DFT results

When MgNi2(SeO3)2Cl2 [C2/m] is calculated with r2SCAN+U, the E(VB) − E(VB−1) in the spin channel of the valence-band maximum is 0.00 eV.